{"compound": "Cl6FrK5", "space_group": "C2/m", "method": "r2SCAN with spin–orbit coupling", "valence-band spin splitting [meV]": 0.00, "α (VB spin splitting) [eV Å]": 0.00, "CB spin splitting [meV]": 0.00, "spin-splitting parameter α of the conduction band [eV Å]": 0.00}
{"compound": "Nb2Te9", "space_group": "P-1", "method": "r2SCAN with spin–orbit coupling", "valence-band spin splitting [meV]": 0.00, "α (VB spin splitting) [eV Å]": 0.00, "CB spin splitting [meV]": 0.00, "spin-splitting parameter α of the conduction band [eV Å]": 0.00}